tetragonal BaPb₃Al₂Nb₂O₁₂ in No. 107 by SevenNet-0 (machine-learned potential) → conventional cell volume 513.7 Å³, number of formula units Z 2
trigonal RuCu₃Al₆ in No. 156 by AM05 → conventional cell volume 147.7 Å³, number of formula units Z 1
CaPbSn2O6 in Pmm2 by MACE-MPA-0 (machine-learned potential) → conventional cell volume (10 atoms) 139.8 Å³, volume per atom 13.98 Å³
orthorhombic Ca₃VN₃ in No. 63 by r2SCAN → conventional cell volume (Z = 4) 443.0 Å³, volume per atom 15.82 Å³
cubic Ti₇Te in No. 225 by r2SCAN → conventional cell volume 558.6 Å³, number of atoms in the cell 32
BaCa3Ni6Cu2 in R3m by HSE06 → conventional cell volume (hexagonal axes) 592.1 Å³, number of formula units Z 3
tetragonal BaSr₂GaO₄F in No. 140 by r2SCAN → conventional cell volume 544.3 Å³, number of atoms in the cell 36
GeSe in F-43m by rev-vdW-DF2 → conventional cell volume (8 atoms) 249.9 Å³
hexagonal WSTe in No. 186 by optB88-vdW → conventional cell volume 133.3 Å³, number of atoms in the cell 6, volume per atom 22.22 Å³
BaLaSn in I4/mmm by r2SCAN → conventional cell volume (12 atoms) 484.9 Å³
tetragonal BaZrO₃ in No. 140 by PET-MAD-S 1.6+D3(BJ) (machine-learned potential) → conventional cell volume (Z = 4) 294.2 Å³
trigonal RaMn₂N₂ in No. 164 by r2SCAN → conventional cell volume (Z = 1) 77.80 Å³
monoclinic In₄AsSb₂P in No. 6 by LDA → conventional cell volume 236.1 Å³, number of formula units Z 1, volume per atom 29.52 Å³
orthorhombic Ti₃NbSi₂ in No. 67 by PET-OMat-S (machine-learned potential) → conventional cell volume 380.2 Å³, number of formula units Z 4, volume per atom 15.84 Å³
rhombohedral PbSiGe₂ in No. 160 by MS2 → conventional cell volume (hexagonal axes) 312.0 Å³, number of formula units Z 3, volume per atom 26.00 Å³
SC16 GaAs in No. 205 by LDA → conventional cell volume 326.3 Å³, number of atoms in the cell 16
rhombohedral ordered AlP₀.₅Sb₀.₅ in No. 160 by PET-OMat-S (machine-learned potential) → conventional cell volume (hexagonal axes, 12 atoms) 303.3 Å³
orthorhombic TlSbS₃ in No. 36 by PET-OMat-S+D3(BJ) (machine-learned potential) → conventional cell volume (20 atoms) 478.8 Å³
tetragonal CdTlAs in No. 129 by PBE → conventional cell volume (Z = 2) 164.1 Å³
Sb2Te3 in R-3m by PBE+D3(BJ) → conventional cell volume (hexagonal axes) 468.4 Å³, number of formula units Z 3
BaGa4Sn in P3m1 by PET-OMat-S (machine-learned potential) → conventional cell volume (Z = 1) 152.0 Å³
cubic CaTiIrGa in No. 216 by PET-OMat-S+D3(BJ) (machine-learned potential) → conventional cell volume 258.8 Å³, number of atoms in the cell 16
Ga2AlNAs2 in P3m1 by HSE06 → conventional cell volume 113.2 Å³, number of formula units Z 1
monoclinic FeIr₃ in No. 10 by r2SCAN+rVV10 → conventional cell volume 54.85 Å³, number of atoms in the cell 4